Computed values

tetragonal KZn₂Bi₂ in I4/mmm was studied in r2SCAN+rVV10, where its incompressibility equals 28 GPa.
Within DFT (HSE06), CuAs2O6 in C2/m (start: HSE06) is found to have an Eg (HSE06 starting point for G₀W₀) of 3.66 eV.
Magnéli phase V₅O₉ was studied in r2SCAN+rVV10, where its ΔHf equals -2.72 eV/atom. When it is measured, the formation enthalpy is -3380.4 kJ/mol (298 K).
Within HSE06 hybrid DFT, Lu2MoO6 in C2/c is found to have a calculated bandgap energy of 3.19 eV.